First-principles data

r²SCAN predicts that Sn10Y11 [No. 139] has a shear modulus G of 37.8 GPa, a Young's modulus E of 95.4 GPa, a Poisson coefficient of 0.26, a ρ of 6.21 g cm⁻³, a bulk modulus of 66.4 GPa and an elastic anisotropy index Aᵁ of 0.14.